Within r2SCAN+rVV10, TiTaN₃ (C2/m, no. 12) is found to have a cell volume per atom of 12.0 Å3/atom.

Y₅Sc₃O₄ (C2, no. 5) was studied in DFT (PBEsol), where its cell volume per atom equals 17.9 Å3/atom.

Within DFT (PBEsol), CsTiSe₂ (C2/c, no. 15) is found to have a cell volume per atom of 34.0 Å3/atom.

Within ωB97X, YSeO (Cmce, no. 64) is found to have a cell volume per atom of 18.4 Å3/atom.

Ti₂MnIr₂AgGa₂ (P-4m2, no. 115) was studied in DFT (r2SCAN), where its cell volume per atom equals 14.7 Å3/atom.

BeWO₄ (beryllium tungstate) (P3₁21, no. 152) was studied in DFT (r2SCAN), where its cell volume per atom equals 14.6 Å3/atom.

Within TM, MgPb₂SnTe₄ (P2/m, no. 10) is found to have a cell volume per atom of 31.0 Å3/atom.

K₃TlIn₂I₆ (Cm, no. 8) was studied in WC, where its cell volume per atom equals 41.2 Å3/atom.

Within HSE06+D3, Ba(OH)I (barium hydroxide iodide) (P6₃mc, no. 186) is found to have a cell volume per atom of 25.2 Å3/atom.

Within DFT (PBEsol), ZrCo₂Al (Pm-3m, no. 221) is found to have a cell volume per atom of 13.6 Å3/atom.

La2MnIr3P4 (P-4m2) was studied in SCAN+rVV10, where its cell volume per atom equals 16.3 Å3/atom.

Within r2SCAN+rVV10, KMgBr₂Cl (P2₁/m, no. 11) is found to have a cell volume per atom of 28.1 Å3/atom.

Tm₃Ni₂TaO₉ (P2₁/c, no. 14) was studied in r2SCAN+U, where its cell volume per atom equals 11.2 Å3/atom.

BaAg₈Al₄ (I4/mmm, no. 139) was studied in DFT (r2SCAN), where its cell volume per atom equals 18.8 Å3/atom.

Within mBEEF, HfWO₄ (I4₁md, no. 109) is found to have a cell volume per atom of 11.7 Å3/atom.

W₂Re (I4/mmm, no. 139) was studied in DFT (r2SCAN), where its cell volume per atom equals 15.6 Å3/atom.

Al₃PAsSb (C222₁, no. 20) (at 3 GPa) was studied in DFT (PBEsol), where its cell volume per atom equals 23.0 Å3/atom.

Within r2SCAN+SOC, Ti3GaC (Pm-3m) is found to have a cell volume per atom of 14.3 Å3/atom.

Within DFT (r2SCAN), K₂NpHfS₄ (P2/m, no. 10) is found to have a cell volume per atom of 24.6 Å3/atom.

Within r2SCAN+rVV10, CeMg(PO₄)₂ (I-4m2, no. 119) is found to have a cell volume per atom of 11.5 Å3/atom.

LaAuZn2Si (Imm2) was studied in PET-OMAD-S (machine-learned potential), where its cell volume per atom equals 18.7 Å3/atom.

Within r2SCAN+rVV10, LaTh₃Sb₄ (Cmmm, no. 65) is found to have a cell volume per atom of 32.7 Å3/atom.

Within r2SCANh, Li₁₁ScZr₄Nb₄Te₈O₄₈ (P1, no. 1) is found to have a cell volume per atom of 11.2 Å3/atom.

Within DFT (PBEsol), Mn₂Pt₂Ni₇ (C2/m, no. 12) is found to have a cell volume per atom of 11.7 Å3/atom.